Computed values

According to HSE06 + spin-orbit coupling, free holes in gallium sesquiselenide (I4₁md, No. 109) has a max. power factor/τ (Seebeck magnitude ≥ 100 μV/K, T = 300 K) of 5.0 ×10¹⁰ W/(m K² s).